First-principles data

* AuTe2I (space group Pmma): r2SCAN+rVV10 states at the Fermi level per eV per atom of its element (Au 5d) 0.048, states at the Fermi level per eV per atom of its element (Te 5s) 0.003, states at the Fermi level per eV per atom of its element (Te 5p) 0.11, states at the Fermi level per eV per atom of its element (I 5p) 0.039
* monoclinic GePdSb (space group P21/c, monoclinic): r²SCAN states at the Fermi level per eV per atom of its element (Pd 4d) 0.054, states at the Fermi level per eV per atom of its element (Ge 4s) 0.026, states at the Fermi level per eV per atom of its element (Ge 4p) 0.10, states at the Fermi level per eV per atom of its element (Sb 5s) 0.015, states at the Fermi level per eV per atom of its element (Sb 5p) 0.16
* Y5Sc3S8 (space group R-3m): r²SCAN states at the Fermi level per eV per atom of its element (Y 4d) 0.71, states at the Fermi level per eV per atom of its element (Sc 3d) 1.09, states at the Fermi level per eV per atom of its element (S 3p) 0.076
* rhombohedral BaHf4S8 (space group R-3m, rhombohedral): r2SCAN+rVV10 states at the Fermi level per eV per atom of its element (Ba 5d) 0.16, states at the Fermi level per eV per atom of its element (Hf 5d) 0.73, states at the Fermi level per eV per atom of its element (S 3p) 0.090
* Ca3Au2Al7 (space group R-3m): r²SCAN states at the Fermi level per eV per atom of its element (Ca 3d) 0.41, states at the Fermi level per eV per atom of its element (Au 5d) 0.073, states at the Fermi level per eV per atom of its element (Al 3p) 0.33
* tetragonal Cd2Li4PdRh (space group P-4m2, tetragonal): r²SCAN states at the Fermi level per eV per atom of its element (Rh 4d) 0.49, states at the Fermi level per eV per atom of its element (Pd 4d) 0.14, states at the Fermi level per eV per atom of its element (Cd 4d) 0.011
* Ba4Ag5Au2 (space group P2/m): r²SCAN states at the Fermi level per eV per atom of its element (Ba 5d) 0.33, states at the Fermi level per eV per atom of its element (Ag 4d) 0.012, states at the Fermi level per eV per atom of its element (Au 5d) 0.022
* tetragonal MgMn5S8 (space group I-4m2, tetragonal): r²SCAN states at the Fermi level per eV per atom of its element (Mn 3d) 0.34, states at the Fermi level per eV per atom of its element (S 3p) 0.31
* tetragonal Al3CoNi2 (space group P4/mmm, tetragonal): r²SCAN states at the Fermi level per eV per atom of its element (Co 3d) 0.40, states at the Fermi level per eV per atom of its element (Ni 3d) 0.40, states at the Fermi level per eV per atom of its element (Al 3p) 0.20
* tetragonal BGeTa4 (space group P4/mcc, tetragonal): r²SCAN states at the Fermi level per eV per atom of its element (Ta 5d) 0.46, states at the Fermi level per eV per atom of its element (Ge 4s) 0.004, states at the Fermi level per eV per atom of its element (Ge 4p) 0.055, states at the Fermi level per eV per atom of its element (B 2p) 0.063
* TbB2 (space group P6/mmm): r²SCAN states at the Fermi level per eV per atom of its element (Tb 5d) 0.56, states at the Fermi level per eV per atom of its element (B 2p) 0.16
* tetragonal V2Zn3 (space group I4/mmm, tetragonal): r²SCAN states at the Fermi level per eV per atom of its element (V 3d) 0.66, states at the Fermi level per eV per atom of its element (Zn 3d) 0.007
* tetragonal Co4MgZn8 (space group I4/mmm, tetragonal): r²SCAN states at the Fermi level per eV per atom of its element (Co 3d) 0.39, states at the Fermi level per eV per atom of its element (Zn 3d) 0.007
* orthorhombic Au3SbSr2 (space group Fmmm, orthorhombic): r²SCAN states at the Fermi level per eV per atom of its element (Sr 4d) 0.37, states at the Fermi level per eV per atom of its element (Au 5d) 0.072, states at the Fermi level per eV per atom of its element (Sb 5s) 0.020, states at the Fermi level per eV per atom of its element (Sb 5p) 0.43
* orthorhombic AuGeTe2 (space group Pmm2, orthorhombic): r2SCAN+rVV10 states at the Fermi level per eV per atom of its element (Au 5d) 0.19, states at the Fermi level per eV per atom of its element (Ge 4s) 0.048, states at the Fermi level per eV per atom of its element (Ge 4p) 0.15, states at the Fermi level per eV per atom of its element (Te 5s) 0.019, states at the Fermi level per eV per atom of its element (Te 5p) 0.37
* monoclinic Al2Pd8Te (space group C2/m, monoclinic): r²SCAN states at the Fermi level per eV per atom of its element (Pd 4d) 0.31, states at the Fermi level per eV per atom of its element (Al 3p) 0.38, states at the Fermi level per eV per atom of its element (Te 5s) 0.085, states at the Fermi level per eV per atom of its element (Te 5p) 0.56
* monoclinic MoSi4Ti (space group C2/m, monoclinic): r²SCAN states at the Fermi level per eV per atom of its element (Ti 3d) 0.81, states at the Fermi level per eV per atom of its element (Mo 4d) 0.34, states at the Fermi level per eV per atom of its element (Si 3p) 0.12
* monoclinic Au4Ca5 (space group P21/c, monoclinic): r²SCAN states at the Fermi level per eV per atom of its element (Ca 3d) 0.41, states at the Fermi level per eV per atom of its element (Au 5d) 0.034
* orthorhombic CaInIrZn (space group Cmc21, orthorhombic): r²SCAN states at the Fermi level per eV per atom of its element (Ca 3d) 0.36, states at the Fermi level per eV per atom of its element (Ir 5d) 0.59, states at the Fermi level per eV per atom of its element (Zn 3d) 0.014, states at the Fermi level per eV per atom of its element (In 5s) 0.060, states at the Fermi level per eV per atom of its element (In 5p) 0.75
* tetragonal Nb7Ru (space group I4/mmm, tetragonal): r²SCAN states at the Fermi level per eV per atom of its element (Nb 4d) 0.69, states at the Fermi level per eV per atom of its element (Ru 4d) 0.31
* YPt8P2 (space group C2/m): r²SCAN states at the Fermi level per eV per atom of its element (Y 4d) 0.27, states at the Fermi level per eV per atom of its element (Pt 5d) 0.37, states at the Fermi level per eV per atom of its element (P 3p) 0.22
* monoclinic AgAuPd4 (space group P2/c, monoclinic): r²SCAN states at the Fermi level per eV per atom of its element (Pd 4d) 1.58, states at the Fermi level per eV per atom of its element (Ag 4d) 0.14, states at the Fermi level per eV per atom of its element (Au 5d) 0.35
* trigonal InO6Ru2 (space group P-3m1, trigonal): r²SCAN states at the Fermi level per eV per atom of its element (In 5s) 0.007, states at the Fermi level per eV per atom of its element (In 5p) 0.019, states at the Fermi level per eV per atom of its element (Ru 4d) 0.87, states at the Fermi level per eV per atom of its element (O 2p) 0.16
* Zr3Ru4Ga (space group P4/mmm): r²SCAN states at the Fermi level per eV per atom of its element (Zr 4d) 0.15, states at the Fermi level per eV per atom of its element (Ru 4d) 0.21, states at the Fermi level per eV per atom of its element (Ga 4s) 0.008, states at the Fermi level per eV per atom of its element (Ga 4p) 0.14